Formula & Symmetry & Method & Ba-site V$_{zz}$ [×10²¹ V/m²] & Asymmetry parameter of the electric field gradient at Ba & Ba quadrupolar coupling constant C$_{Q}$ (absolute value) [MHz] & Highest NQR transition frequency for Ba [MHz] & Mg-site V$_{zz}$ [×10²¹ V/m²] & Asymmetry parameter of the electric field gradient at Mg \\
\hline
rhombohedral BaMg(CO$_{3}$)$_{2}$ & R$\bar{3}$, No. 148 & DFT-r2SCAN & 4.97 & 0.00 & 28.3 & 14.2 & 0.16 & 0.00 \\